DFT results

monoclinic ZrO2 (P21/c), Nb on Zr's site next to a vacancy of O | HSE06 hybrid DFT | charge-state transition level (0/-) referenced to the VBM: 4.53 eV | charge-state transition level (0/-) under the CBM: 0.68 eV | charge-state transition level (-/2-) referenced to the VBM: 5.14 eV | charge-state transition level (-/2-) under the CBM: 0.07 eV | charge-state transition level (2-/3-) referenced to the VBM: 5.19 eV | charge-state transition level (2-/3-) under the CBM: 0.01 eV
Dy2O3 (Ia-3), interstitial Cr | HSE06 hybrid DFT (remark: further charges may be stable; 4f levels left out) | charge-state transition level (4+/3+) referenced to the VBM: 0.34 eV | charge-state transition level (4+/3+) under the CBM: 5.14 eV | charge-state transition level (3+/2+) referenced to the VBM: 3.01 eV | charge-state transition level (3+/2+) under the CBM: 2.47 eV | charge-state transition level (2+/+) referenced to the VBM: 4.27 eV | charge-state transition level (2+/+) under the CBM: 1.22 eV
wurtzite CdS, Cd-site Dy (DyCd) | r2SCAN+rVV10 with HSE06 band edges (remark: further charges may be stable; 4f levels left out) | charge-state transition level (+/0) referenced to the VBM: 2.20 eV | charge-state transition level (+/0) under the CBM: 0.03 eV
BaGa4O7 (Pmn21), interstitial O | DD-RSH-CAM | charge-state transition level (+/0) referenced to the VBM: 3.41 eV | charge-state transition level (+/0) under the CBM: 3.08 eV | charge-state transition level (0/2-) referenced to the VBM: 3.92 eV | charge-state transition level (0/2-) under the CBM: 2.57 eV
YF3 (P63/m), Mg on Y's site | r2SCAN with HSE06 band edges | charge-state transition level (0/-) referenced to the VBM: 2.91 eV | charge-state transition level (0/-) under the CBM: 7.52 eV
AgCd2GaS4 (I-42m), In on Cd's site | HSE06 hybrid DFT | charge-state transition level (+/0) referenced to the VBM: 2.07 eV | charge-state transition level (+/0) under the CBM: 0.03 eV
GaAs, Zn in an interstitial position (Zn$_{\mathrm{i}}$) | r2SCAN with HSE06 band edges | charge-state transition level (2+/+) referenced to the VBM: 0.82 eV | charge-state transition level (2+/+) under the CBM: 0.53 eV | charge-state transition level (+/0) referenced to the VBM: 1.09 eV | charge-state transition level (+/0) under the CBM: 0.26 eV
keutschite (AgCu$_2$AsS$_4$), Cu vacancy (VCu) | HSE06 hybrid DFT | charge-state transition level (0/-) referenced to the VBM: 0.04 eV | charge-state transition level (0/-) under the CBM: 1.16 eV
orthorhombic Ba$_3$Sc(CO$_3$)F$_7$ (Cmcm), F vacancy (VF), site multiplicity 16, Wyckoff letter h, frac. coords 0.12 0.24 0.5 | DD-RSH-CAM | charge-state transition level (+/0) referenced to the VBM: 8.05 eV | charge-state transition level (+/0) under the CBM: 2.39 eV | charge-state transition level (0/-) referenced to the VBM: 8.73 eV | charge-state transition level (0/-) under the CBM: 1.71 eV
NiAs-type BaO, O-site Cl (ClO) | r2SCAN with HSE06 band edges (remark: further charges may be stable) | charge-state transition level (+/0) referenced to the VBM: 3.79 eV | charge-state transition level (+/0) under the CBM: 0.02 eV
AlN, Al-site Li next to Al-site Si (LiAl–SiAl) | PBE0 | charge-state transition level (+/0) referenced to the VBM: 1.03 eV | charge-state transition level (0/-) referenced to the VBM: 1.72 eV
monoclinic Zn$_2$MoO$_4$(TeO$_3$) (P2$_1$), Te vacancy (VTe) | HSE06 hybrid DFT (remark: further charges may be stable) | charge-state transition level (+/0) referenced to the VBM: 1.78 eV | charge-state transition level (+/0) under the CBM: 3.02 eV | charge-state transition level (0/2-) referenced to the VBM: 2.88 eV | charge-state transition level (0/2-) under the CBM: 1.92 eV | charge-state transition level (2-/4-) referenced to the VBM: 3.59 eV | charge-state transition level (2-/4-) under the CBM: 1.21 eV
tetragonal MgTa$_2$O$_6$ (P4$_2$/mnm), Ta on the Mg site (TaMg) | DD-RSH-CAM (remark: further charges may be stable) | charge-state transition level (3+/2+) referenced to the VBM: 4.49 eV | charge-state transition level (3+/2+) under the CBM: 1.07 eV | charge-state transition level (2+/+) referenced to the VBM: 4.79 eV | charge-state transition level (2+/+) under the CBM: 0.76 eV
wurtzite-stannite Cu2HgGeS4 (Pmn21), Cu vacancy | HSE06 hybrid DFT | charge-state transition level (0/-) referenced to the VBM: 0.05 eV | charge-state transition level (0/-) under the CBM: 1.13 eV
paracostibite (CoSbS), S-site Cl (ClS) | r2SCAN with HSE06 band edges (remark: further charges may be stable) | charge-state transition level (+/0) referenced to the VBM: 0.99 eV | charge-state transition level (+/0) under the CBM: 0.01 eV
monoclinic Ta$_2$O$_3$(TeO$_3$)$_2$ (P2$_1$/c), O-site N (NO), Wyckoff 4e, x = 0.28, y = 0.07, z = 0.91 | HSE06 hybrid DFT | charge-state transition level (3+/2+) referenced to the VBM: 1.79 eV | charge-state transition level (3+/2+) under the CBM: 2.88 eV
Zn2SnSiP4 (I-4), Al on Zn's site, site 2a at 0 0 0 | r2SCAN with HSE06 band edges | charge-state transition level (+/0) referenced to the VBM: 1.91 eV | charge-state transition level (+/0) under the CBM: 0.04 eV
K3Cd2SbO6 (C2/m), Li on Cd's site | r2SCAN with HSE06 band edges (remark: further charges may be stable) | charge-state transition level (0/-) referenced to the VBM: 0.99 eV | charge-state transition level (0/-) under the CBM: 2.33 eV
anatase TiO2 (I41/amd), Mg on Ti's site next to Nb on Ti's site | HSE06 hybrid DFT (remark: the host may rearrange around Mg_Ti–Nb_Ti(+1)) | charge-state transition level (+/-) referenced to the VBM: 1.02 eV | charge-state transition level (+/-) under the CBM: 2.63 eV
melt-quenched amorphous Si$_{0.4}$N$_{0.4}$O$_{0.2}$, Mg in an interstitial position (Mg$_{\mathrm{i}}$), mean value for the sites sampled | r2SCAN meta-GGA (remark: the same calculation in HSE06 failed its lab check in oxides; a learned potential made the glass) | charge-state transition level (2+/+) referenced to the VBM: 1.93 eV | charge-state transition level (+/0) referenced to the VBM: 2.08 eV | charge-state transition level (2+/0) referenced to the VBM: 2.00 eV
strontianite (SrCO$_3$) (Pnma), O-site Cl (ClO), 4c lattice site at (0.1, 0.25, 0.59) in reduced coordinates | HSE06 hybrid DFT (remark: further charges may be stable) | charge-state transition level (+/-) referenced to the VBM: 3.44 eV | charge-state transition level (+/-) under the CBM: 3.01 eV
monoclinic BaSi$_2$O$_5$, Si-site As (AsSi), 8f site at (0.07, 0.11, 0.77) | HSE06 hybrid DFT | charge-state transition level (+/-) referenced to the VBM: 3.64 eV | charge-state transition level (+/-) under the CBM: 2.93 eV | charge-state transition level (-/3-) referenced to the VBM: 6.24 eV | charge-state transition level (-/3-) under the CBM: 0.33 eV
orthorhombic CsSmSiS$_4$ (P2$_1$2$_1$2$_1$), Sm on the Cs site (SmCs) | HSE06 hybrid DFT (remark: 4f levels left out) | charge-state transition level (2+/+) referenced to the VBM: 2.36 eV | charge-state transition level (2+/+) under the CBM: 1.46 eV | charge-state transition level (+/0) referenced to the VBM: 2.99 eV | charge-state transition level (+/0) under the CBM: 0.83 eV
Ba2TeSe2 (I4/mmm), As on Se's site | HSE06 hybrid DFT | charge-state transition level (+/0) referenced to the VBM: 0.32 eV | charge-state transition level (+/0) under the CBM: 1.65 eV | charge-state transition level (0/-) referenced to the VBM: 0.69 eV | charge-state transition level (0/-) under the CBM: 1.27 eV